{"compound": "monoclinic Cu2MgIn2S5", "space_group": "#8", "method": "HSE06 with spin–orbit coupling", "undoped carriers of each sign (900 K) [per cm³]": 1.7e+16}
{"compound": "monoclinic AgMgGaTe3", "space_group": "#8", "method": "r2SCAN with spin–orbit coupling", "remark": "The undoped crystal's own electrons and holes change the coefficient by 10 μV/K or more up to 10¹⁸ per cm³ at 600 K and up to 10¹⁹ at 900 K, and the second set's often at heavier doping and lower temperature too. Those values, of which some even have their sign reversed, hang on the gap, and on giving electrons and holes the same relaxation time. r2SCAN usually makes a gap too narrow. HSE06 gives these bands a gap of 0.97 eV", "undoped carriers of each sign (300 K) [per cm³]": 1.4e+14, "undoped carriers of each sign (600 K) [per cm³]": 1.6e+17, "undoped carriers of each sign (900 K) [per cm³]": 2.3e+18}
{"compound": "monoclinic BiO2 (bismuth tetroxide)", "space_group": "#15", "method": "r2SCAN with spin–orbit coupling", "undoped carriers of each sign (900 K) [per cm³]": 2.2e+16}
{"compound": "KPt2Se3", "space_group": "R-3m", "method": "HSE06 with spin–orbit coupling", "undoped carriers of each sign (900 K) [per cm³]": 2.3e+16}